| compound | space group | system | functional | remark | result | measured |
|---|---|---|---|---|---|---|
| tetragonal SrTiO3 | I4/mcm | (001) surface, ending in SrO over TiO2, from the bulk band edges | r2SCAN | - | surface electron affinity 1.46 eV | SrTiO3 (perovskite, Pm-3m): surface electron affinity = 4.1 eV |
| Mn4 Ru1 Ta1 | F-43m | (111)-plane biaxial strain: +2%, cell clamped out of plane | r2SCAN | - | lowest Γ-point phonon frequency excluding acoustic modes (imaginary reported as negative) 84.77 cm⁻¹ | - |
| Ti4NiPd | P4/mmm | (001) surface, ending in Pd over Ti and, on the other side, ending in Ti over Ti and Ni | r2SCAN | - | mean surface excess energy per unit area 1.95 J/m²; average of the principal surface stresses (mean of both faces, tension positive) 2.1 N/m | - |
| Ir1 Mo4 Nb5 | P4/mmm | - | r2SCAN | - | average Nb Bader charge 0.75 e; average Mo Bader charge -0.57 e; average Ir Bader charge -1.50 e | - |
| Cu1 In3 O1 | P4/mbm | - | r2SCAN | - | reflectivity R(λ = 589 nm) 67.86 %; refractive index at 589 nm 2.083; optical constant k at λ = 589 nm 4.052; refractive index at 193 nm 0.855; optical constant k at λ = 193 nm 1.667 | - |
| Er1 Ir1 Ru1 Zr1 | F-43m | - | HSE06 | - | cell volume per atom 18.1 Å³ per atom | - |
| Ni1 Sc2 Si1 | Amm2 | - | r2SCAN | - | PDOS(EF) of scandium 3d orbitals per eV per atom of Sc 0.55; PDOS(EF) of nickel 3d orbitals per eV per atom of Ni 0.29; PDOS(EF) of silicon 3p orbitals per eV per atom of Si 0.36 | - |
| MgIrAuZn | Pmmm | - | r2SCAN | - | formation energy per atom -0.38 eV per atom | - |
| ordered MgS0.2Te0.8 | R3m | - | r²SCAN+rVV10 | - | calculated minimum vertical band gap 2.449 eV | - |
| Ni1 Si2 Y1 | Amm2 | - | r2SCAN | without LO-TO splitting | highest optical phonon frequency at Γ 549 cm⁻¹ | - |
| Al2 Fe1 Pd1 | Fm-3m | - | LDA | - | modulus of rigidity 87 GPa; elastic modulus (E) 226 GPa | - |
| beta-tin(II) selenide | - | Ni substituting for Sn | r²SCAN+rVV10 with HSE06 band edges | By its imaginary polar vibration the perfect crystal would distort at 0 K, and these numbers are for the undistorted form | transition level ε(−1/0) measured down from the CBM 0.36 eV; transition level ε(−2/−1) measured down from the CBM 0.01 eV | - |
| ScRh2Cu | P4/mmm | - | r2SCAN | - | ε2^inter(3 eV) 21; ε2^inter(5 eV) 9.0 | - |
| S1 Sb2 Te2 | Cm | - | rev-vdW-DF2 | - | reciprocal of the direction-averaged inverse hole effective mass 0.200 m₀ | - |
| C15 TaCo2 | Fd-3m | - | r²SCAN0 | in its own antiferromagnetic order | total magnetic moment per atom 0.00 μB per atom | - |
| CrSbO4 | I-4m2 | - | r²SCAN+U | - | E_above_hull 104 meV per atom; mass density 5.45 g cm⁻³; E_form (SOC) -1.885 eV per atom | - |